Calculated properties

crystal & space group & theory & result \\
\hline
C14H14ClN & P-1 & r2SCAN+rVV10 & single-crystal elastic constant C11 19.5 GPa; single-crystal elastic constant C12 6.9 GPa; single-crystal elastic constant C13 9.9 GPa; single-crystal elastic constant C22 19.8 GPa; single-crystal elastic constant C23 5.0 GPa; single-crystal elastic constant C33 29.2 GPa \\
CaYPdAg & F-43m & r2SCAN meta-GGA & single-crystal elastic constant C11 103 GPa; single-crystal elastic constant C12 50.8 GPa; single-crystal elastic constant C44 26.3 GPa \\
Sr3MoO6 & R-3 & r2SCAN meta-GGA & single-crystal elastic constant C15 7.3 GPa \\
Sc11Sb3O24 & P1 & r2SCAN meta-GGA & single-crystal elastic constant C11 342 GPa; single-crystal elastic constant C12 104 GPa; single-crystal elastic constant C13 116 GPa; single-crystal elastic constant C22 331 GPa; single-crystal elastic constant C23 108 GPa; single-crystal elastic constant C33 322 GPa \\
Ba2Ca(BO3)2 & C2/m & r2SCAN meta-GGA & single-crystal elastic constant C11 217 GPa; single-crystal elastic constant C12 62.2 GPa; single-crystal elastic constant C13 48.2 GPa; single-crystal elastic constant C22 204 GPa; single-crystal elastic constant C23 52.3 GPa; single-crystal elastic constant C33 95.3 GPa \\
La2Ir2Ge & C2/c & r2SCAN meta-GGA & single-crystal elastic constant C44 26.9 GPa; single-crystal elastic constant C55 41.3 GPa; single-crystal elastic constant C66 38.1 GPa; single-crystal elastic constant C15 -4.4 GPa; single-crystal elastic constant C25 10.6 GPa; single-crystal elastic constant C35 -5.0 GPa \\
CaPt8P2 & C2/m & r2SCAN meta-GGA & single-crystal elastic constant C46 -3.5 GPa \\
Ta2Cr2C3 & C2/m & r2SCAN meta-GGA & single-crystal elastic constant C46 -27.2 GPa \\